{"formula": "zircon-type ScPO4", "sg": "I4_1/amd, No. 141", "case": "C_O, in the growth that favours it most", "xc": "r²SCAN with HSE06 band edges", "remark": "further charges may be stable", "formation energy with Fermi level in mid gap [eV]": 4.64}
{"formula": "AlGaZnO4", "sg": "Imma, No. 74", "case": "N_O, site 8i at 0.23 0.25 0.02, in the growth that favours it most", "xc": "r²SCAN with HSE06 band edges", "formation energy with Fermi level in mid gap [eV]": 2.58}
{"formula": "Li2CdSiS4", "sg": "Pmn21", "case": "Ag on Cd's site, in the growth that favours it most", "xc": "r²SCAN with HSE06 band edges", "remark": "further charges may be stable", "formation energy with Fermi level in mid gap [eV]": -0.10}
{"formula": "Ta7BiO19", "sg": "P-6c2, No. 188", "case": "F_O, site 12l at 0.42 0.09 0.65, in the growth that favours it most", "xc": "r²SCAN with HSE06 band edges", "remark": "further charges may be stable", "formation energy with Fermi level in mid gap [eV]": -0.41}
{"formula": "HP2-SiS2", "case": "B_Si, site 4e at 0.06 0.14 0.34, in the growth that favours it most", "xc": "r²SCAN with HSE06 band edges", "remark": "further charges may be stable", "formation energy with Fermi level in mid gap [eV]": 0.77}
{"formula": "RbLiHfS3", "sg": "Cmcm", "case": "Li on Rb's site, in the growth that favours it most", "xc": "r²SCAN with HSE06 band edges", "formation energy with Fermi level in mid gap [eV]": 0.75}
{"formula": "SiC", "sg": "P63mc", "case": "interstitial Li, in the growth that favours it most", "xc": "r²SCAN with HSE06 band edges", "formation energy with Fermi level in mid gap [eV]": 1.30}
{"formula": "GaIn7P8", "sg": "F-43m, No. 216", "case": "Si_Ga, in the growth that favours it most", "xc": "r²SCAN+rVV10 with HSE06 band edges", "formation energy with Fermi level in mid gap [eV]": 0.08}